DFT results

[r2SCAN+rVV10 with HSE06 band edges] InAs(100)/ZnGa2Te4(100): valence band offset ΔEv (positive if lower in ZnGa2Te4) = -0.03 eV, conduction band offset ΔEc (positive if lower in ZnGa2Te4) = -1.27 eV
[HSE06] I-42d CuInS2(103) on I-42d CuAlS2(103) (remark: not checked against measurements): valence band offset ΔEv (positive if lower in CuAlS2) = 0.28 eV, conduction band offset ΔEc (positive if lower in CuAlS2) = -1.65 eV
[r2SCAN+rVV10 with HSE06 band edges] SrN2O6(111)/GaS(0001): valence band offset ΔEv (positive if lower in GaS) = -3.64 eV, conduction band offset ΔEc (positive if lower in GaS) = -0.13 eV
[HSE06] P-4m2 CdZnTe2(001) [zincblende (100)] on F-43m ZnTe(100), fit 2 (remark: not checked against measurements): valence band offset ΔEv (positive if lower in ZnTe) = -0.03 eV, conduction band offset ΔEc (positive if lower in ZnTe) = -0.53 eV
[r2SCAN+rVV10 with HSE06 band edges] BaMgF4(010)/AgAlS2(101): valence band offset ΔEv (positive if lower in AgAlS2) = -3.90 eV, conduction band offset ΔEc (positive if lower in AgAlS2) = 2.38 eV
[r2SCAN+rVV10 with HSE06 band edges] I4/mmm KAgO(101) on Cm ScAl3N4(010) [wurtzite (11-20)]: valence band offset ΔEv (positive if lower in ScAl3N4) = -0.229 eV, conduction band offset ΔEc (positive if lower in ScAl3N4) = -2.31 eV
[r2SCAN+rVV10 with HSE06 band edges] LaInO3(110)/SrZnO2(001): valence band offset ΔEv (positive if lower in SrZnO2) = -0.28 eV, conduction band offset ΔEc (positive if lower in SrZnO2) = 0.21 eV
[r2SCAN+rVV10 with HSE06 band edges] Cu3NbSe4(100)/cubic CdS(100), fit 2: valence band offset ΔEv (positive if lower in CdS) = 0.335 eV, conduction band offset ΔEc (positive if lower in CdS) = 0.373 eV
[r2SCAN+rVV10 with dielectric-dependent hybrid r2SCAN band edges] F-43m GaAs(110) on P-4m2 InGaP2(112) [zincblende (110)], fit 2 (remark: not checked against measurements): valence band offset ΔEv (positive if lower in InGaP2) = 0.38 eV, conduction band offset ΔEc (positive if lower in InGaP2) = -0.16 eV [expt.: the interface of GaAs with Ga0.5In0.5P: valence band offset = 0.3 eV (GaAs's edge is the higher), conduction band offset = 0.03 eV (in size)]
[r2SCAN+rVV10 with HSE06 band edges] R-3c ScBO3(10-14) on P42/mnm MgF2(100): valence band offset ΔEv (positive if lower in MgF2) = 3.16 eV, conduction band offset ΔEc (positive if lower in MgF2) = -0.15 eV
[r2SCAN+rVV10 with HSE06 band edges] NbRuSb(110)/CuGaS2(110): valence band offset ΔEv (positive if lower in CuGaS2) = 0.402 eV, conduction band offset ΔEc (positive if lower in CuGaS2) = -0.789 eV
[r2SCAN+rVV10 with HSE06 band edges] KZnF3(110)/Sr2Nb2O7(010): valence band offset ΔEv (positive if lower in Sr2Nb2O7) = -1.56 eV, conduction band offset ΔEc (positive if lower in Sr2Nb2O7) = 0.766 eV
[r2SCAN+rVV10 with HSE06 band edges] Fd-3m Ca2Ta2O7(100) on P42/nmc ZrO2(001): valence band offset ΔEv (positive if lower in ZrO2) = 3.01 eV, conduction band offset ΔEc (positive if lower in ZrO2) = 1.03 eV
[r2SCAN+rVV10 with HSE06 band edges] Pmc21 AlInN2(010) [wurtzite (10-10)] on Pna21 CdP2(100): valence band offset ΔEv (positive if lower in CdP2) = -1.05 eV, conduction band offset ΔEc (positive if lower in CdP2) = -0.65 eV
[r2SCAN+rVV10 with HSE06 band edges] Bi2O2Se(103)/AlGaAs2(100) [zincblende (110)]: valence band offset ΔEv (positive if lower in AlGaAs2) = -0.675 eV, conduction band offset ΔEc (positive if lower in AlGaAs2) = -1.48 eV
[r2SCAN+rVV10 with HSE06 band edges] CdF2(110)/BaMoO4(001): valence band offset ΔEv (positive if lower in BaMoO4) = -1.81 eV, conduction band offset ΔEc (positive if lower in BaMoO4) = -2.11 eV
[r2SCAN+rVV10 with HSE06 band edges] SnO2(100)/MgWO4(010), fit 2: valence band offset ΔEv (positive if lower in MgWO4) = -0.381 eV, conduction band offset ΔEc (positive if lower in MgWO4) = -2.34 eV
[r2SCAN+rVV10 with HSE06 band edges] Cu2CdSnTe4(001)/BaO(100): valence band offset ΔEv (positive if lower in BaO) = 0.65 eV, conduction band offset ΔEc (positive if lower in BaO) = -2.06 eV
[r2SCAN+rVV10 with HSE06 band edges] TiNiSn(110)/BaMg2Sb2(0001): valence band offset ΔEv (positive if lower in BaMg2Sb2) = 0.36 eV, conduction band offset ΔEc (positive if lower in BaMg2Sb2) = -0.21 eV
[r2SCAN+rVV10 with HSE06 band edges] Fm-3m HfO2(110) on R3m BaTiO3(11-20): valence band offset ΔEv (positive if lower in BaTiO3) = 0.12 eV, conduction band offset ΔEc (positive if lower in BaTiO3) = 1.88 eV
[r2SCAN+rVV10 with HSE06 band edges] Fm-3m ZrO2(111) on Pnma BaCO3(001): valence band offset ΔEv (positive if lower in BaCO3) = -1.81 eV, conduction band offset ΔEc (positive if lower in BaCO3) = -3.08 eV
[r2SCAN+rVV10 with HSE06 band edges] Cmc21 Gd3GaO6(110) on C2/c Bi2Se3O10(100) (remark: 4f levels left out): valence band offset ΔEv (positive if lower in Bi2Se3O10) = 1.90 eV
[r2SCAN+rVV10 with HSE06 band edges] PtS(101)/Si(111): valence band offset ΔEv (positive if lower in Si) = -0.249 eV, conduction band offset ΔEc (positive if lower in Si) = 0.202 eV
[r2SCAN+rVV10 with HSE06 band edges] MgTe(11-20)/MgB7(011): valence band offset ΔEv (positive if lower in MgB7) = -0.727 eV, conduction band offset ΔEc (positive if lower in MgB7) = 0.233 eV
[r2SCAN+rVV10 with HSE06 band edges] In2O3(110)/RuGe(110): valence band offset ΔEv (positive if lower in RuGe) = -2.83 eV, conduction band offset ΔEc (positive if lower in RuGe) = -0.78 eV
[r2SCAN+rVV10 with HSE06 band edges] Sc2O3(100)/SiO2(001) [I-42d], fit 2: valence band offset ΔEv (positive if lower in SiO2) = 1.38 eV, conduction band offset ΔEc (positive if lower in SiO2) = -0.761 eV
[r2SCAN+rVV10 with HSE06 band edges] MgSiN2(010)/hexagonal CdSe(11-20): valence band offset ΔEv (positive if lower in CdSe) = -1.42 eV, conduction band offset ΔEc (positive if lower in CdSe) = 2.72 eV
[r2SCAN+rVV10 with HSE06 band edges] P-4m2 InGaP2(112) [zincblende (110)] on Cmc21 Ca3Ti2O7(100), fit 2: valence band offset ΔEv (positive if lower in Ca3Ti2O7) = 2.02 eV, conduction band offset ΔEc (positive if lower in Ca3Ti2O7) = -0.228 eV
[r2SCAN+rVV10 with HSE06 band edges] cubic GaN(110)/YNiSb(110): valence band offset ΔEv (positive if lower in YNiSb) = -1.99 eV, conduction band offset ΔEc (positive if lower in YNiSb) = 0.62 eV
[r2SCAN+rVV10 with HSE06 band edges] Fm-3m CaF2(111) on Fm-3m HgF2(111): valence band offset ΔEv (positive if lower in HgF2) = -0.99 eV, conduction band offset ΔEc (positive if lower in HgF2) = 6.02 eV
[r2SCAN+rVV10 with HSE06 band edges] F-43m AlAs(110) on P42/mnm ZnF2(100): valence band offset ΔEv (positive if lower in ZnF2) = 4.86 eV, conduction band offset ΔEc (positive if lower in ZnF2) = 0.69 eV
[r2SCAN+rVV10 with HSE06 band edges] ZrSiO4(100)/BaTiSi3O9(0001): valence band offset ΔEv (positive if lower in BaTiSi3O9) = -1.06 eV, conduction band offset ΔEc (positive if lower in BaTiSi3O9) = 0.36 eV